Simulation summary

According to r2SCAN+rVV10, Br4 Cs2 Zn1 (Pnma) has a volume of the conventional unit cell (28 atoms) of 1032 Å³. At the DFT (PBEsol) level, As1 Cs1 K2 (Fm-3m) shows a volume of the conventional unit cell of 552.9 Å³, a number of atoms in the cell of 16 and a volume per atom of 34.56 Å³. At the r2SCAN meta-GGA level, Ru1 S2 (Pbca) shows a volume of the conventional unit cell of 363.1 Å³ and a number of atoms in the cell of 24. At the PET-OMAD-S (machine-learned potential) level, B5AsSb4 (R3m) shows a volume of the conventional unit cell (hexagonal axes) of 509.2 Å³, a number of atoms in the cell of 30 and a volume per atom of 16.97 Å³. According to HSE06 hybrid DFT, Al1 Be1 In1 Te4 (I-4) has a volume of the conventional unit cell of 429.2 Å³, a number of atoms in the cell of 14 and a volume per atom of 30.66 Å³. According to HSE06 hybrid DFT, Al1 In2 N4 Sc1 (Pmm2) has a volume of the conventional unit cell of 89.59 Å³ and a number of formula units Z of 1. At the r2SCAN meta-GGA level, Na3PdC2 (P-31m) shows a volume of the conventional unit cell (Z = 2) of 262.3 Å³. According to PBE+U, double perovskite Ca2MnReO6 (P21/c) has a volume of the conventional unit cell of 245.2 Å³ and a number of atoms in the cell of 20. At the r2SCAN meta-GGA level, Cu5Ga (P-62m) shows a volume of the conventional unit cell (6 atoms) of 71.28 Å³. At the r2SCAN+rVV10 level, Al2 As1 In1 Se4 Zn1 (P1) shows a volume of the conventional unit cell (9 atoms) of 223.7 Å³. According to PET-OMATPES (a learned potential that was trained on r2SCAN), at its own relaxed structure and not DFT's, In3 Pd2 (P-3m1) has a volume of the conventional unit cell (5 atoms) of 100.3 Å³. According to PET-MAD-S 1.6 (machine-learned potential), In2 Sr1 (I4<sub>1</sub>/amd) has a volume of the conventional unit cell (12 atoms) of 385.5 Å³. According to DFT (PBE), Al1 S1 Se1 Tl1 (P4/mmm) has a volume of the conventional unit cell of 92.73 Å³, a number of formula units Z of 1 and a volume per atom of 23.18 Å³. According to DFT (PBE), Ag1 Ba1 La1 O6 Te1 (F-43m) has a volume of the conventional unit cell (Z = 4) of 601.2 Å³. According to WC, NaHgS (C2/m) has a volume of the conventional unit cell (12 atoms) of 302.9 Å³. According to PET-OMAD-S (machine-learned potential), Ga1 In1 N5 Sc3 (R3m) has a volume of the conventional unit cell (hexagonal axes) of 332.3 Å³ and a number of formula units Z of 3.